First-principles data

PbSi₇ [Cmm2] by r2SCAN meta-GGA -> lowest optical phonon at the zone centre (negative if imaginary) 65.49 cm⁻¹, mean linear thermal expansion coefficient at 300 K 2.932 10⁻⁶/K, mean Grüneisen parameter at 300 K 0.443, heat capacity at constant pressure at 300 K 166.96 J/(mol K), entropy at 298.15 K 196.08 J/(mol K)
Tl₂Cu₂I₅ [C2/m] by r2SCAN+rVV10 -> energy above hull 96 meV/atom, cohesive energy 2.59 eV/atom, states at Fermi level 0.72 per eV per atom, unenhanced Sommerfeld coefficient 15.21 mJ/(mol K²), density 6.07 g/cm³, formation energy with spin-orbit coupling -0.310 eV/atom
Au₄Bi [Imma] by r2SCAN meta-GGA -> energy above hull 86 meV/atom, cohesive energy 3.11 eV/atom, states at Fermi level 0.29 per eV per atom, unenhanced Sommerfeld coefficient 3.45 mJ/(mol K²), density 16.44 g/cm³, formation energy with spin-orbit coupling 0.135 eV/atom
BaCuAs₂ [Fmm2] by r2SCAN meta-GGA -> energy above hull 62 meV/atom, cohesive energy 3.62 eV/atom, states at Fermi level 0.68 per eV per atom, unenhanced Sommerfeld coefficient 6.40 mJ/(mol K²), density 5.98 g/cm³
YTiGe [P4/nmm] by PBEsol+DMFT -> electronic heat capacity coefficient γ 8.418 mJ/(mol K²)
Pr₂SiO₄(CN₂) [P-1] by r2SCAN meta-GGA -> isochoric heat capacity (50 K) 30 J/(mol K), isochoric heat capacity (100 K) 79 J/(mol K), isochoric heat capacity (200 K) 140 J/(mol K), isochoric heat capacity (298 K) 173 J/(mol K), isochoric heat capacity (600 K) 217 J/(mol K), isochoric heat capacity (1000 K) 235 J/(mol K)
Ti₂FeAl₃ [P6₃/mmc], (10-10) surface plane, 13.1 Å thick layer by PBEsol+DMFT -> electronic heat capacity coefficient γ 27.864 mJ/(mol K²)
ScNbZn17 [R3m] by r2SCAN meta-GGA -> energy above hull 46 meV/atom, cohesive energy 1.98 eV/atom, states at Fermi level 0.26 per eV per atom, unenhanced Sommerfeld coefficient 11.6 mJ/(mol K²), density 7.50 g/cm³
Mg14ZnGa [Amm2] by r2SCAN meta-GGA -> energy above hull 39 meV/atom, cohesive energy 1.77 eV/atom, states at Fermi level 0.35 per eV per atom, unenhanced Sommerfeld coefficient 13.3 mJ/(mol K²), density 2.31 g/cm³
YNi₄In [F-43m] by PBEsol+DMFT -> electronic heat capacity coefficient γ 13.488 mJ/(mol K²)
Sc4MgZn5 [P4/mmm] by r2SCAN meta-GGA -> energy above hull 31 meV/atom, cohesive energy 2.86 eV/atom, states at Fermi level 0.65 per eV per atom, unenhanced Sommerfeld coefficient 15.4 mJ/(mol K²), density 4.83 g/cm³
C6H6Br3N [P21/m] by r2SCAN+rVV10 -> isochoric heat capacity (50 K) 59 J/(mol K), isochoric heat capacity (100 K) 96 J/(mol K), isochoric heat capacity (200 K) 141 J/(mol K), isochoric heat capacity (298 K) 178 J/(mol K), isochoric heat capacity (600 K) 262 J/(mol K), isochoric heat capacity (1000 K) 320 J/(mol K)